First-principles data

When Ca4MnO5 (No. 87) is calculated with HSE, the maximum local magnetic moment is 4.33 Bohr magnetons, the magnetization is 0.00 T and the energy of the lowest non-ferromagnetic order relative to the ferromagnetic state is -12 meV per magnetic atom.